Calculated properties

LMBJ predicts that CsSnH (P21/m) has a calculated minimum direct band gap of 1.252 eV.
rVV10 gives a 2D slab of ordered ScSBr₀.₅I₀.₅ (Pmm2) (2 monolayers) a cleavage energy Ecl of 0.29 J/m².
r2SCAN meta-GGA predicts that Ca₅Ag₂Sn₅ (C2/m) has a calcium 3d density of states at the Fermi energy per eV per calcium atom of 0.30, a silver 4d density of states at the Fermi energy per eV per silver atom of 0.074, a tin 5s density of states at the Fermi energy per eV per tin atom of 0.033 and a tin 5p density of states at the Fermi energy per eV per tin atom of 0.55.
HSE06 hybrid DFT gives SrPbWO6 (P312) a calculated bandgap of 2.82 eV.
r²SCAN+rVV10 gives Os(0001) on C-terminated WC(0001) an ideal work of separation of 6.42 J/m², a min(W_sep, 2γ_metal) of 6.42 J/m², a wetting angle θ of 40 deg and an interface distance d_int of 1.46 Å.
r2SCAN meta-GGA gives LaBiO3 (C2/c) a volume per atom of 19.2 Å^3/atom.
HSE06 + spin-orbit coupling predicts that holes in TeSe₃O (P1) has a Seebeck coefficient at 900 K and a carrier concentration of 1e+18 cm⁻³ of 658 uV/K, a Seebeck coefficient at 900 K and a carrier concentration of 1e+19 cm⁻³ of 461 uV/K, a Seebeck coefficient at 900 K and a carrier concentration of 1e+20 cm⁻³ of 268 uV/K and a Seebeck coefficient at 900 K and a carrier concentration of 1e+21 cm⁻³ of 104 uV/K.
r2SCAN meta-GGA predicts that Ni3Si (I4/mmm) has an electric field gradient (EFG) Vzz at silicon nuclei of -0.24 ×10²¹ V/m² and a Si quadrupolar asymmetry parameter ηQ of 0.00.
r2SCAN meta-GGA predicts that PbHo₂S₄ (Pnma) has a root-mean-square displacement of Pb along one axis at 298 K of 0.167 Å, a root-mean-square displacement of Ho along one axis at 298 K of 0.093 Å and a root-mean-square displacement of S along one axis at 298 K of 0.096 Å.
r²SCAN+rVV10 with HSE06 band edges predicts that the cubic LiCl(100)/cubic Li₂S(111) interface has a hole barrier from the film into the substrate of -2.21 eV and an electron barrier from the substrate into the film of 1.36 eV.
r²SCAN+rVV10 predicts that glassy 42.9In₂O₃·34.3SnO₂·22.9SiO₂ (remark: a learned potential made the glass) has a mean Born effective charge of indium of 3.27 e, a mean Born effective charge of oxygen of -2.03 e, a mean Born effective charge of silicon of 3.31 e and a mean Born effective charge of tin of 3.99 e.
r2SCAN meta-GGA gives SrMg2Pt2 (I4/mmm) a D(EF) with spin-orbit interaction of 0.38 per eV per atom.
PET-OMAD-S (machine-learned potential) gives Ca2Co2BSi (Immm) (-1% biaxial strain in the (100) plane) a volume per atom of 17.1 Å^3/atom.
r2SCAN meta-GGA predicts that Mg₂ZnO₃ (P3̄m1) has a mean Bader atomic volume of magnesium of 4.5 Å³, a mean Bader atomic volume of zinc of 8.5 Å³ and a mean Bader atomic volume of oxygen of 13.1 Å³.
r²SCAN+rVV10 predicts that Ba₃Al₃N₅ (P1̄) has a formation energy from the elements of -1.24 eV/atom.
r2SCAN meta-GGA gives a (110) slab of Ba₂PoMnO₆ (Fm3̄m) (8.7 Å thick layer) (remark: not the ground state) an E_vac − EF of 4.31 eV.
HISS predicts that MgCd2Zn2Te5 (I-4m2) has a volume per atom of 31.9 Å^3/atom.
r²SCAN+rVV10 with HSE06 band edges gives the cubic CdF₂(111)/cubic BaS(100) interface a hole barrier from the film into the substrate of -3.14 eV and an electron barrier from the substrate into the film of -0.984 eV.
r2SCAN meta-GGA gives LaPO₄ (lanthanum(III) phosphate) (I4₁/a) an electric field gradient (EFG) Vzz at oxygen nuclei of 9.11 ×10²¹ V/m², an O quadrupolar asymmetry parameter ηQ of 0.28, a magnitude of the O quadrupole coupling constant of 5.64 MHz and a highest O NQR frequency of 1.67 MHz.
HSE06 hybrid DFT predicts that the O 1s core level of Pb3O4 (P42/mbc) has a VBM-referenced binding energy (BE) of 526.98 eV.
r2SCAN meta-GGA predicts that the (111) surface of NiB (Cmcm) (no spin) has an E_vac − EF of 5.28 eV.
r2SCAN meta-GGA gives Zr₂Pt₃ (I4/mmm) a volumetric mass density of 14.16 g/cc, an avg. NN distance rNN of 2.789 Å, a lattice parameter along the a axis of 3.495 Å, a c of 14.74 Å and an average Zr-site bond length (12 nearest neighbors) of 3.004 Å.
r²SCAN+rVV10 predicts that InGa3Sb4 (P-43m) has a me* (DOS) of 0.020 mₑ, a conduction-band effective DOS at room temperature of 7.1e+16 cm^-3, a CB1–CB2 separation of 0.94 eV, an effective mass of holes of 0.30 mₑ, a valence-band density-of-states effective mass of 1.0 mₑ and a VB effective density of states at room temperature of 2.5e+19 cm^-3.
r2SCAN meta-GGA gives a (202̄1) slab of Ca₂₆ZrC₂₇Se₉ (P6̄m2) (remark: perhaps lowered by a distortion) a surface energy γ of 0.87 J/m².